Simulation summary

Within DFT (r2SCAN), CdZn7Se8 [F-43m] (remark: signs depend on the cell's orientation) is found to have an electronic contribution to the electro-optic coefficient r41 of 2.35 pm/V. Within mTASK, Si3H12AlN [R3m] is found to have an effective mass of electrons of 1.42 m_e. Within DFT (r2SCAN), CaHf4(PO4)6 [R-3] (300 K) is found to have an isochoric heat capacity per unit volume of 1.89 MJ/(m³ K). Within hybrid DFT (HSE06), RaSiH6 [R-3m] is found to have a theoretical band-gap energy of 2.76 eV.